Calculated properties

[r²SCAN-L] Al1 Ca6 Fe1 O2 (Fm-3m): unit cell volume (40 atoms) = 882.9 Å³